## Sn3PtS6Se2 in P3m1
r²SCAN+D3(BJ) results
conventional cell volume: 274.1 Å³
number of atoms in the cell: 12
volume per atom: 22.84 Å³

## HfCdCu₂Se₂Te₂ in Fmm2
SevenNet-0 (machine-learned potential) results
volume of the conventional unit cell (Z = 4): 892.1 Å³

## BiSbS3 in Cc
PET-MAD-S 1.6 (machine-learned potential) results
cell volume (20 atoms): 578.3 Å³

## CrAgCs₂Cl₆ in R-3m
r²SCAN+U results
unit cell volume (hexagonal axes): 1683 Å³
number of atoms in the cell: 60

## PtThGe in P6₃mc
DFT (PBE) results
cell volume V (6 atoms): 131.9 Å³

## AlInSc₂N₄ in Cmmm
SevenNet-0 (machine-learned potential) results
cell volume V: 177.7 Å³
number of formula units Z: 2

## CsCdAs in P4/nmm
DFT (PBEsol) results
unit-cell volume (Z = 2): 183.4 Å³

## AcH₂I in P-3m1
r²SCAN+rVV10 results
unit-cell volume: 184.3 Å³
number of atoms in the cell: 8

## thortveitite (Sc₂Si₂O₇) in C2/m
DFT (PBEsol) results
volume of the unit cell: 252.0 Å³
number of atoms in the cell: 22
volume per atom: 11.45 Å³

## LuScAsTe in R3m
AM05 results
unit-cell volume (hexagonal axes): 279.2 Å³
number of formula units Z: 3

## Fe₄VTi₃Sb₄ in I-42m
r2SCAN meta-GGA results
conventional cell volume: 424.6 Å³
number of formula units Z: 2
volume per atom: 17.69 Å³

## Sr₆Sb₂AsBr₃ in C2/m
r2SCAN meta-GGA results
cell volume V (Z = 2): 861.1 Å³

## In₄SiS₈ in F-43m
r2SCAN meta-GGA results
unit-cell volume (52 atoms): 1162 Å³

## KRb₄F₅ in I4/m
r2SCAN meta-GGA results
cell volume: 433.2 Å³
number of formula units Z: 2

## Ni₄Mg₂AsP₃ in Amm2
r2SCAN meta-GGA results
unit cell volume: 273.9 Å³
number of formula units Z: 2
volume per atom: 13.69 Å³

## δ-Ni₃Ta
DFT (PBEsol) results
unit cell volume: 95.07 Å³
number of atoms in the cell: 8
volume per atom: 11.88 Å³

## Na2LiVS4 in I-42m
r2SCAN meta-GGA results
conventional cell volume (16 atoms): 325.1 Å³
volume per atom: 20.32 Å³

## AsS₂ in C2/m
vdW-DF results
volume of the unit cell: 607.6 Å³
number of formula units Z: 8
volume per atom: 25.32 Å³

## K3AuHg2Pb2 in C2/m
r²SCAN+rVV10 results
unit cell volume (Z = 2): 520.2 Å³

## LiDySe2 in R-3m
r2SCAN meta-GGA results
unit cell volume (hexagonal axes): 277.1 Å³
number of formula units Z: 3

## MgP₄ in P2₁/c
r2SCAN meta-GGA results
cell volume V (Z = 2): 197.4 Å³

## Zr2V4Sn3C3 in C2/c
r2SCAN meta-GGA results
cell volume V: 721.9 Å³
number of formula units Z: 4
volume per atom: 15.04 Å³

## CdLiCsTe₂ in I-4m2
PBEsol+D3 results
volume of the conventional unit cell (Z = 2): 318.6 Å³
volume per atom: 31.86 Å³

## Sn₂ZnMg₃O₈ in P-3m1
rigid-ion Morse (force field) results
unit cell volume (14 atoms): 172.2 Å³
volume per atom: 12.30 Å³

## GeSn₂Te₃ in P-3m1
HSE06 hybrid DFT results
cell volume: 180.9 Å³
number of atoms in the cell: 6

## CdZnS2 in P3m1
DFT (PBE) results
unit-cell volume: 93.11 Å³
number of formula units Z: 1

## AlHfAu₂ in Fm-3m
r²SCAN+rVV10 results
unit cell volume: 281.0 Å³
number of formula units Z: 4

## La2Au4ZnGe3 in P-4m2
r2SCAN meta-GGA results
unit cell volume: 208.0 Å³
number of atoms in the cell: 10

## BaPtZn2 in R-3m
r2SCAN meta-GGA results
volume of the conventional unit cell (hexagonal axes): 285.8 Å³
number of formula units Z: 3
volume per atom: 23.82 Å³

## CdZn₃Pd₃Ba₃Si₂ in Cm
vdW-DF-cx results
cell volume V: 577.7 Å³
number of formula units Z: 2
volume per atom: 24.07 Å³

## CoLi₂OF₂ in P4/nmm
PBE+U results
cell volume V (12 atoms): 108.7 Å³

## Pd₃Te in Fm-3m
PET-OMat-S (machine-learned potential) results
volume of the conventional unit cell: 274.8 Å³
number of formula units Z: 4
volume per atom: 17.18 Å³